We ran r2SCAN on ZnTi(SO4)3(11-20) surface (R3c, #161) (top layer 3 O, then O, S and S2O3) and found that its surface energy per unit area is 0.54 J m⁻².

When the (100) surface of U3O8 (triuranium octaoxide) (Cmmm, #65) (3.5 Å slab) is calculated with PBEsol, the surface energy per unit area is 0.74 J m⁻².

We ran r2SCAN on the (010) surface of BaMoO4 (barium molybdate) (C2/m, #12) (top layer 2 O (out of MoO2), then Mo (out of MoO2) and Ba) and found that its surface energy per unit area is 0.34 J m⁻².

When AuAg(10-11) surface (P-3m1, #164) (9.6 Å slab) is calculated with MACE-MPA-0 (machine-learned potential), the surface energy per unit area is 0.74 J m⁻².

When the (0001) surface of layered LiRhO2 (R-3m) (ending in half a plane of Li over O) is calculated with r2SCAN, the surface energy per unit area is 0.92 J m⁻².

When scheelite gadolinium vanadate(001) surface (top layer 2 O, then GdV) is calculated with r2SCAN, the surface energy per unit area is 0.82 J m⁻².

When Ba4ErRu3O12(11-1) surface (Cm, #8) (top layer BaO, then BaO3) is calculated with r2SCAN, the surface energy per unit area is 1.08 J m⁻².

We ran r2SCAN+rVV10 on the (10-1) surface of MoIn3Al8Sb12 (P1) and found that its surface energy per unit area is 0.74 J m⁻².

When the (105) surface of BaRh2Ge2 (I4/mmm) is calculated with PBEsol, the surface energy per unit area is 1.08 J m⁻².

When half-Heusler LiMnAs(111) surface is calculated with r2SCAN+rVV10 (remark: may be polar), the surface energy per unit area is 0.81 J m⁻².

We ran r2SCAN on LaMg6Ge2(113) surface (P4/mmm, #123) and found that its surface energy per unit area is 0.79 J m⁻².

When the (001) surface of BaPtAl2 (Cmcm) (3.7 Å film) is calculated with r2SCAN+SOC, the surface energy per unit area is 1.08 J m⁻².

We ran r2SCAN on T2-MgAl2C2(10-11) surface and found that its surface energy per unit area is 1.60 J m⁻².

We ran r2SCAN+rVV10 on In4Al5Sb9(332) surface (I-4m2, #119) and found that its surface energy per unit area is 0.66 J m⁻².

When ordered Cd0.8Hg0.2O(100) surface (C2/m, #12) (19.3 Å slab) is calculated with MACE-MPA-0 (machine-learned potential), the surface energy per unit area is 1.09 J m⁻².

We ran r2SCAN on Ca2(O2)F2(110) surface (C2/m, #12) (top layer F, then Ca) and found that its surface energy per unit area is 0.92 J m⁻².

When the (101) surface of β-SrSi2 (I41/amd) is calculated with r2SCAN, the surface energy per unit area is 0.77 J m⁻².

We ran r2SCAN on Mo4Cr4Mn4Si23(001) surface (C2, #5) (spin-restricted) (remark: may be polar) and found that its surface energy per unit area is 1.95 J m⁻².

We ran r2SCAN on the (11-2) surface of MnCrSe2 (C2/m) and found that its surface energy per unit area is 0.52 J m⁻².

We ran r2SCAN on VNiPt(015) surface (Imm2, #44) (spin-restricted) and found that its surface energy per unit area is 2.72 J m⁻².

When SrPrAl3O7(110) surface (Cmm2, #35) is calculated with r2SCAN, the surface energy per unit area is 1.99 J m⁻².

We ran r2SCAN on Co3Al2B2(010) surface (Cmmm, #65) and found that its surface energy per unit area is 1.94 J m⁻².

When the (211) surface of ZrTi3Mn4Fe4 (P-4m2) is calculated with r2SCAN, the surface energy per unit area is 2.24 J m⁻².

We ran r2SCAN on Be15CdSn16P32(121) surface (P-4, #81) (remark: may be polar) and found that its surface energy per unit area is 1.02 J m⁻².